Compound; Symmetry; Method; Energy above the ground-state hull [meV/atom]; E_coh [eV atom⁻¹]; Volumetric mass density [g/cm^3]
RbTcBr₅; C2/c; r2SCAN+rVV10; 123; 3.05; 4.01
C₁₄H₁₃NO₄S; P1̄; r2SCAN+rVV10; 203; 5.03; 1.54